When PtCuO2 in Pmmm, #47 is calculated with r²SCAN+U, the reflectance (λ = 450 nm) is 27 %, the reflectance (λ = 550 nm) is 38 %, the reflectance (λ = 633 nm) is 41 % and the reflectance (λ = 650 nm) is 43 %.